Calculated properties

When Sr<sub>2</sub>Sn<sub>2</sub>SeS<sub>3</sub> [I4/mmm] is calculated with PET-MAD-S 1.6 (machine-learned potential), the V/N is 26.9 Å3/atom.